Calculated properties

Calculations on Re2SSeTe2 [P3m1] with rVV10 yield an average DOS within approximately ±0.4 eV of the Fermi level of 0.916 states/eV per atom, a VRH shear modulus G of 13.98 GPa, a Young's modulus E in the Hill approximation of 37.37 GPa, an elastic stiffness coefficient c11 of 65.10 GPa, an elastic stiffness coefficient c12 of 12.26 GPa and an elastic stiffness coefficient c13 of 33.67 GPa.

Calculations on RhPdZn₆ [Fmmm] with r2SCAN yield a free-carrier plasma energy without interband screening of 6.28 eV, an unscreened plasma energy (minimum over polarisation directions) of 5.76 eV, a first (lowest) plasmon energy of 13.38 eV, a LSPR quality factor −ε′/ε″ (λ = 633 nm) of 0.99, an absorptance averaged over the solar spectrum in the opaque limit of 27 % and a T_lum (film thickness 10 nm) of 31 %.

Calculations on CaCo3Rh3As4 [P-6m2] with r2SCAN yield a net spin moment of 0.00 μB/atom.

Calculations on Y4PtBi [P21/m] with r2SCAN yield a principal EFG component Vzz at the Bi site of -21.9 ×10²¹ V/m², an EFG asymmetry (Bi) of 0.06, a size of the Bi NMR quadrupolar coupling CQ of 223 MHz and a highest ν_NQR(Bi) of 37.2 MHz.

Calculations on LaFe₄Al [Cmmm] with r2SCAN yield an E_f of -0.04 eV/atom.

With MACE-MPA-0 (machine-learned potential), we obtain for Co₄Pt₅Cu [P4/mmm] (remark: without LO-TO splitting) a highest phonon wavenumber at q = 0 (without LO–TO splitting) of 225 cm^-1.

With r2SCAN, we obtain for YHfAg6 [Pmm2] a 4d orbital population per Y atom (occupied states) of 2.3, an yttrium 4d band centre (filled states only, Fermi level at zero) of -2.51 eV, a 5d orbital population per Hf atom (occupied states) of 3.1, a hafnium 5d band centre (filled states only, Fermi level at zero) of -2.25 eV, a 4d orbital population per Ag atom (occupied states) of 9.8 and a silver 4d band centre (filled states only, Fermi level at zero) of -5.22 eV.

Calculations on V2MnCo3Ga2 [Pn-3m] with r2SCAN yield an EFG asymmetry (Co) of 0.00, a size of the Co NMR quadrupolar coupling CQ of 13.4 MHz, a highest ν_NQR(Co) of 2.88 MHz, a principal EFG component Vzz at the Ga site of -1.91 ×10²¹ V/m², an EFG asymmetry (Ga) of 0.00 and a size of the Ga NMR quadrupolar coupling CQ of 7.88 MHz.

With r2SCAN+rVV10, we obtain for In₂GaBi [P2₁/m] a resistivity × MFP, worst axis of 14.7 ×10⁻¹⁶ Ω m².

With r2SCAN+D3(BJ), we obtain for C14H10Ga2Cl4O4 [P-1] a volume per atom of 13.1 A^3/atom.

Calculations on Tb(SO4)F·H2O [P21/c] with r2SCAN yield an average partial charge on terbium by Bader partitioning of 2.38 e, an average partial charge on hydrogen by Bader partitioning of 0.64 e, an average partial charge on sulfur by Bader partitioning of 4.12 e, an average partial charge on oxygen by Bader partitioning of -1.40 e and an average partial charge on fluorine by Bader partitioning of -0.80 e.

With r2SCAN, we obtain for FeCo2Pt6 [Fmmm] a Fe spin moment magnitude (with SOC) of 3.42 μB, a Co spin moment magnitude (with SOC) of 2.19 μB, a Pt spin moment magnitude (with SOC) of 0.28 μB and a net spin magnetisation including spin-orbit coupling of 9.08 μB per formula unit.

With HSE06, we obtain for SrZn₂As₂ (101̄2) [P3̄m1] (terminated by a half layer of Sr over Zn, from the bulk band edges) a VBM depth below vacuum of 3.33 eV.

Calculations on Ga₅N₃As₂ [R3m] with r2SCAN yield a lowest zone-centre optic mode frequency (negative when imaginary) of 50.26 cm^-1.

Calculations on Ag₂HgSI₂ [Cmc2₁] with r2SCAN+rVV10 and r2SCAN yield an elastic modulus c44 of 2.4 GPa, an elastic modulus c55 of 6.5 GPa and an elastic modulus c66 of 6.0 GPa.

With r2SCAN+rVV10, we obtain for Na2TlBiCl6 [R3] a valence-band separation Ev1 − Ev2 of 0.52 eV.